the Sc-Co-Cu-Sn compound Sc2CoCuSn2 [Pmc21, No. 26] (wavelength: 633, thickness: 10) was studied in r2SCAN+rVV10, where its solar absorptance of a flat surface equals 49 %, its luminous transmittance in daylight (10 nm film) equals 26 %, its width of the hyperbolic energy window equals 0.00 eV, its polarised reflectance contrast ΔR at 633 nm equals 7 points and its red-green coordinate a* minus yellow-blue coordinate b* equals -3.7.